DFT results

Compound; Symmetry; Functional; Result
SrTlGeCl5; C2/c; r2SCAN+rVV10; "mean atoms-in-molecules (AIM) basin volume for Tl 32.8 Å^3; mean atoms-in-molecules (AIM) basin volume for Sr 19.2 Å^3; mean atoms-in-molecules (AIM) basin volume for Ge 19.1 Å^3; mean atoms-in-molecules (AIM) basin volume for Cl 33.3 Å^3"
Cd3Te2S; P3m1; r2SCAN+rVV10; "mean atoms-in-molecules (AIM) basin volume for Cd 23.2 Å^3; mean atoms-in-molecules (AIM) basin volume for Te 42.5 Å^3; mean atoms-in-molecules (AIM) basin volume for S 32.5 Å^3"
AlZn2Rh5; I4/mmm; r²SCAN; "mean atoms-in-molecules (AIM) basin volume for Rh 16.3 Å^3; mean atoms-in-molecules (AIM) basin volume for Zn 10.8 Å^3; mean atoms-in-molecules (AIM) basin volume for Al 5.4 Å^3"
PdRhV; I4mm; r²SCAN; "mean atoms-in-molecules (AIM) basin volume for V 9.6 Å^3; mean atoms-in-molecules (AIM) basin volume for Rh 16.1 Å^3; mean atoms-in-molecules (AIM) basin volume for Pd 16.5 Å^3"
Sc2Gd2Si2C; I4/mmm; r²SCAN; "mean atoms-in-molecules (AIM) basin volume for Gd 19.6 Å^3; mean atoms-in-molecules (AIM) basin volume for Sc 10.6 Å^3; mean atoms-in-molecules (AIM) basin volume for Si 35.1 Å^3; mean atoms-in-molecules (AIM) basin volume for C 15.8 Å^3"
C7H14Ag2N4S2; P-1; r2SCAN+rVV10; "mean atoms-in-molecules (AIM) basin volume for Ag 21.7 Å^3; mean atoms-in-molecules (AIM) basin volume for C 8.7 Å^3; mean atoms-in-molecules (AIM) basin volume for N 15.8 Å^3; mean atoms-in-molecules (AIM) basin volume for H 5.8 Å^3; mean atoms-in-molecules (AIM) basin volume for S 26.0 Å^3"
TiMg2Sc2; I4/mmm; r²SCAN; "mean atoms-in-molecules (AIM) basin volume for Sc 16.4 Å^3; mean atoms-in-molecules (AIM) basin volume for Mg 24.6 Å^3; mean atoms-in-molecules (AIM) basin volume for Ti 29.8 Å^3"
NpBa3S6; R-3c; r2SCAN+rVV10; "mean atoms-in-molecules (AIM) basin volume for Ba 27.1 Å^3; mean atoms-in-molecules (AIM) basin volume for Np 16.9 Å^3; mean atoms-in-molecules (AIM) basin volume for S 33.0 Å^3"
Tutton salt Rb2Co(SO4)2·6H2O; -; r2SCAN+U; "mean atoms-in-molecules (AIM) basin volume for Rb 27.1 Å^3; mean atoms-in-molecules (AIM) basin volume for Co 9.4 Å^3; mean atoms-in-molecules (AIM) basin volume for H 1.7 Å^3; mean atoms-in-molecules (AIM) basin volume for S 3.6 Å^3; mean atoms-in-molecules (AIM) basin volume for O 17.6 Å^3"
InPd7Si2; I4/mmm; r²SCAN; "mean atoms-in-molecules (AIM) basin volume for Pd 17.2 Å^3; mean atoms-in-molecules (AIM) basin volume for In 15.0 Å^3; mean atoms-in-molecules (AIM) basin volume for Si 10.1 Å^3"
VP4O12; P2_1; r2SCAN+U; "mean atoms-in-molecules (AIM) basin volume for V 6.8 Å^3; mean atoms-in-molecules (AIM) basin volume for P 2.9 Å^3; mean atoms-in-molecules (AIM) basin volume for O 16.4 Å^3"
Fe6TiGe6; P6/mmm; r²SCAN; "mean atoms-in-molecules (AIM) basin volume for Ti 11.1 Å^3; mean atoms-in-molecules (AIM) basin volume for Fe 11.2 Å^3; mean atoms-in-molecules (AIM) basin volume for Ge 16.4 Å^3"
Rh6NiV; I4/mmm; r²SCAN; "mean atoms-in-molecules (AIM) basin volume for V 8.9 Å^3; mean atoms-in-molecules (AIM) basin volume for Ni 10.9 Å^3; mean atoms-in-molecules (AIM) basin volume for Rh 14.3 Å^3"
SnPd6Sr2As; R-3m; r²SCAN; "mean atoms-in-molecules (AIM) basin volume for Sr 21.3 Å^3; mean atoms-in-molecules (AIM) basin volume for Pd 23.4 Å^3; mean atoms-in-molecules (AIM) basin volume for Sn 22.2 Å^3; mean atoms-in-molecules (AIM) basin volume for As 17.9 Å^3"
Al5Fe6Ti; C2/m; r²SCAN; "mean atoms-in-molecules (AIM) basin volume for Ti 9.3 Å^3; mean atoms-in-molecules (AIM) basin volume for Fe 17.5 Å^3; mean atoms-in-molecules (AIM) basin volume for Al 6.7 Å^3"
ZnCu2Y3; P4/mmm; r²SCAN; "mean atoms-in-molecules (AIM) basin volume for Y 17.0 Å^3; mean atoms-in-molecules (AIM) basin volume for Cu 25.3 Å^3; mean atoms-in-molecules (AIM) basin volume for Zn 26.5 Å^3"
IrAs3; Im-3; r²SCAN; "mean atoms-in-molecules (AIM) basin volume for Ir 19.4 Å^3; mean atoms-in-molecules (AIM) basin volume for As 19.1 Å^3"
Rh4Sn3As; Pm; r²SCAN; "mean atoms-in-molecules (AIM) basin volume for Rh 18.1 Å^3; mean atoms-in-molecules (AIM) basin volume for Sn 17.8 Å^3; mean atoms-in-molecules (AIM) basin volume for As 16.8 Å^3"
ordered Hf0.75Zr0.25; Imm2; r²SCAN; "mean atoms-in-molecules (AIM) basin volume for Hf 23.5 Å^3; mean atoms-in-molecules (AIM) basin volume for Zr 19.9 Å^3"
Co2Y2Si; C2/c; r²SCAN; "mean atoms-in-molecules (AIM) basin volume for Y 15.5 Å^3; mean atoms-in-molecules (AIM) basin volume for Co 18.2 Å^3; mean atoms-in-molecules (AIM) basin volume for Si 21.3 Å^3"
In4Au3K; P4/mmm; r²SCAN; "mean atoms-in-molecules (AIM) basin volume for K 20.4 Å^3; mean atoms-in-molecules (AIM) basin volume for Au 29.4 Å^3; mean atoms-in-molecules (AIM) basin volume for In 23.1 Å^3"
ordered HfSb0.5As0.5; P6_3/mmc; r²SCAN; "mean atoms-in-molecules (AIM) basin volume for Hf 15.0 Å^3; mean atoms-in-molecules (AIM) basin volume for Sb 31.3 Å^3; mean atoms-in-molecules (AIM) basin volume for As 25.4 Å^3"
CaGe2S4; Pnma; r²SCAN; "mean atoms-in-molecules (AIM) basin volume for Ca 13.9 Å^3; mean atoms-in-molecules (AIM) basin volume for Ge 15.2 Å^3; mean atoms-in-molecules (AIM) basin volume for S 31.4 Å^3"
ZnPd2Ti; Pmmn; r²SCAN; "mean atoms-in-molecules (AIM) basin volume for Ti 9.8 Å^3; mean atoms-in-molecules (AIM) basin volume for Pd 18.0 Å^3; mean atoms-in-molecules (AIM) basin volume for Zn 12.5 Å^3"
BiAsS3; Pnma; r2SCAN+rVV10; "mean atoms-in-molecules (AIM) basin volume for Bi 22.8 Å^3; mean atoms-in-molecules (AIM) basin volume for As 16.7 Å^3; mean atoms-in-molecules (AIM) basin volume for S 26.0 Å^3"
OsTl3Cl7; Cm; r2SCAN+rVV10; "mean atoms-in-molecules (AIM) basin volume for Tl 31.8 Å^3; mean atoms-in-molecules (AIM) basin volume for Os 13.8 Å^3; mean atoms-in-molecules (AIM) basin volume for Cl 28.8 Å^3"
ytterbium stannate pyrochlore; -; r²SCAN; "mean atoms-in-molecules (AIM) basin volume for Yb 12.5 Å^3; mean atoms-in-molecules (AIM) basin volume for Sn 9.9 Å^3; mean atoms-in-molecules (AIM) basin volume for O 13.2 Å^3"
Zn3Mg9Ca; C2/m; r²SCAN; "mean atoms-in-molecules (AIM) basin volume for Ca 16.8 Å^3; mean atoms-in-molecules (AIM) basin volume for Mg 12.5 Å^3; mean atoms-in-molecules (AIM) basin volume for Zn 47.5 Å^3"
GaAg2La; Amm2; r²SCAN; "mean atoms-in-molecules (AIM) basin volume for La 22.8 Å^3; mean atoms-in-molecules (AIM) basin volume for Ag 22.3 Å^3; mean atoms-in-molecules (AIM) basin volume for Ga 20.2 Å^3"
GaSc5Sb3; Pnma; r²SCAN; "mean atoms-in-molecules (AIM) basin volume for Sc 12.7 Å^3; mean atoms-in-molecules (AIM) basin volume for Ga 29.4 Å^3; mean atoms-in-molecules (AIM) basin volume for Sb 37.7 Å^3"
Nb15Hf; Pm-3m; r²SCAN; "mean atoms-in-molecules (AIM) basin volume for Hf 16.6 Å^3; mean atoms-in-molecules (AIM) basin volume for Nb 18.4 Å^3"
WTiCrO6; P4_2nm; r2SCAN+U; "mean atoms-in-molecules (AIM) basin volume for Cr 7.7 Å^3; mean atoms-in-molecules (AIM) basin volume for Ti 6.9 Å^3; mean atoms-in-molecules (AIM) basin volume for W 9.7 Å^3; mean atoms-in-molecules (AIM) basin volume for O 11.9 Å^3"